{"compound": "TiWMoC2", "space_group": "R3m", "method": "r2SCAN+SOC", "remark": "doubtful: it includes the strain energy of another functional's geometry", "formation energy [eV per atom]": -0.28}
{"compound": "CsRbHfO3", "space_group": "P21/m", "method": "DFT (r2SCAN)", "density [g/cm³]": 6.02, "cohesive energy [eV/atom]": 5.42}